First-principles data

Compound  Space group  System  Functional  Result
intermetallic CaNiIn₃  Pnma, orthorhombic  -  r2SCAN, with independent particles  extinction coefficient κ of the film at a wavelength of 193 nm 2.01; film RI at 193 nm 0.80; thickness giving an optical density (OD) of 3 at a wavelength of 193 nm 57 nm
Pd19Pt2Au6O30  Cmmm  -  r2SCAN, with independent particles  extinction coefficient κ of the film at a wavelength of 193 nm 1.55; film RI at 193 nm 1.99
Gd3Pd4Si4  Immm  -  r2SCAN, with independent particles  extinction coefficient κ of the film at a wavelength of 193 nm 1.84; film RI at 193 nm 1.60; thickness giving an optical density (OD) of 3 at a wavelength of 193 nm 59 nm
sodium monouranate (Na₂UO₄)  Pbam, orthorhombic  gap: G0W0, wavelength: 193, period: 100, width: 30, height: 150  r2SCAN with the gap of G₀W₀@r2SCAN, with independent particles  extinction coefficient κ of the film at a wavelength of 193 nm 0.32